DFT results

| Formula | Symmetry | Functional | Remark | Result |
|---|---|---|---|---|
| amorphous H30Si29N27C14 (density 2.212 g/cm³) | - | r²SCAN+rVV10 | a learned potential made the glass | E-modulus 123.883 GPa; mean nearest-neighbour bond distance 1.792 Å; energy of formation ΔEf -0.489 eV atom⁻¹; pressure (p) -1.887 GPa |
| orthorhombic RhYGe | Pnma, orthorhombic | DFT-r2SCAN | - | E-modulus 157 GPa; Poisson ratio (ν) 0.29; density ρ 7.83 g/cc; incompressibility K 127 GPa; elastic anisotropy index Aᵁ 0.40; K/G 2.10 |